Calculated properties

| Compound | Space group | Method | Result |
|---|---|---|---|
| orthorhombic Sc₂HfZrCo₄In₂ | Amm2, orthorhombic | MACE-MPA-0 (machine-learned potential) | cell volume 338.4 Å³; number of atoms in the cell 20; volume per atom 16.92 Å³ |
| rhombohedral RbLi₂AsCl₆ | R-3, rhombohedral | HSE06 | cell volume (hexagonal axes) 834.3 Å³; number of formula units Z 3 |
| tetragonal HgZn₄Te₅ | I-4, tetragonal | r2SCAN | cell volume 595.6 Å³; number of formula units Z 2 |
| MgCdZnSe3 | Cm | PBEsol | cell volume 306.0 Å³; number of atoms in the cell 12 |
| Ba3Pd3Zn3Ga2Si | Cm | optPBE-vdW | cell volume (24 atoms) 597.8 Å³ |
| rhombohedral Zn₃Tl₂Se₆ | R3, rhombohedral | BEEF-vdW | cell volume (hexagonal axes) 919.8 Å³; number of formula units Z 3 |
| tetragonal Mg₂LaInSi | I4mm, tetragonal | PET-MAD-S 1.6 (machine-learned potential) | cell volume 236.6 Å³; number of atoms in the cell 10 |
| tetragonal TiWCr₂C₂ | P4mm, tetragonal | MACE-MPA-0 (machine-learned potential) | cell volume 65.02 Å³; number of atoms in the cell 6; volume per atom 10.84 Å³ |
| orthorhombic BaSbSe₂F | Pmn2₁, orthorhombic | r2SCAN+rVV10 | cell volume (Z = 2) 268.9 Å³ |
| AgAlAs2P2 | C2 | MACE-MPA-0 (machine-learned potential) | cell volume 259.3 Å³; number of atoms in the cell 12 |
| cubic Sc₄Ru₃Ir | Im-3m, cubic | r2SCAN | cell volume (Z = 2) 262.6 Å³ |
| orthorhombic CsMgCrF₆ | Imma, orthorhombic | PBE+U | cell volume (Z = 4) 573.1 Å³; volume per atom 15.92 Å³ |
| Pt2CuAs | Fm-3m | HSE06 | cell volume (16 atoms) 234.3 Å³ |
| Cs2CuSe2 | C2/m | r2SCAN+rVV10 | cell volume (Z = 4) 666.0 Å³; volume per atom 33.30 Å³ |
| trigonal TiMoN₂ | P-3m1, trigonal | LDA | cell volume (Z = 1) 37.96 Å³; volume per atom 9.490 Å³ |
| CsLi3TiS4 | R3m | HSEsol | cell volume (hexagonal axes, 27 atoms) 705.0 Å³; volume per atom 26.11 Å³ |